Simulation summary

Formula  Space group  Theory  Result
Cs2Mg2SbAs  P4mm  r2SCAN+rVV10  conventional cell volume 197.2 Å³; number of atoms in the cell 6; volume per atom 32.86 Å³
ZrO2  R-3  r2SCAN  cell volume V (hexagonal axes, Z = 18) 685.8 Å³
MgCd2ZnTe4  R3m  PBEsol  unit-cell volume (hexagonal axes) 777.1 Å³; number of atoms in the cell 24
La2ScLuO6  Pm  PBEsol  conventional cell volume 159.8 Å³; number of formula units Z 1
Ba3Dy4O9  R32  r2SCAN  unit-cell volume (hexagonal axes, 48 atoms) 817.4 Å³
MoNiAs  P-62m  r2SCAN  unit cell volume 120.2 Å³; number of formula units Z 3
Mo5Cr  C2/m  MACE-MPA-0 (machine-learned potential)  unit cell volume 181.2 Å³; number of formula units Z 2
CuBiSbAs  P4/mmm  r2SCAN  unit cell volume 92.76 Å³; number of atoms in the cell 4
In8SbAs7  F-43m  r2SCAN  unit cell volume 1876 Å³; number of formula units Z 4
Ga2CrS4  C2/m  r2SCAN+rVV10  volume of the unit cell 281.5 Å³; number of atoms in the cell 14
zinc-blende CuBr  -  AM05  unit cell volume (8 atoms) 177.0 Å³
Ag2HgSiSTe3  Cm  r2SCAN  unit-cell volume (16 atoms) 469.8 Å³
rock-salt RbF  Fm-3m  r2SCAN  cell volume 179.1 Å³; number of atoms in the cell 8; volume per atom 22.38 Å³
ZrSc7As4  I-42m  r2SCAN+SOC  unit cell volume 477.7 Å³; number of atoms in the cell 24
In4AlAs3Sb2  Imm2  LDA  cell volume V 577.1 Å³; number of formula units Z 2; volume per atom 28.85 Å³
MnAu2  I4/mmm  HISS  cell volume V 103.5 Å³; number of formula units Z 2